First-principles data

We ran r2SCAN on TiSe [P-6m2] and found that its unit cell volume (Z = 1) is 34.20 Å³ and its volume per atom is 17.10 Å³.

When cubic Laves phase Pt2Na is calculated with MS-PBEl, the volume of the conventional unit cell (24 atoms) is 418.0 Å³ and the volume per atom is 17.42 Å³.

When Te [Pm-3m] is calculated with PBEsol, the volume of the unit cell is 31.19 Å³, the number of atoms in the cell is 1 and the volume per atom is 31.19 Å³.

When Cd3Te2Se [P3m1] is calculated with r2SCAN+rVV10, the unit cell volume is 195.1 Å³, the number of formula units Z is 1 and the volume per atom is 32.52 Å³.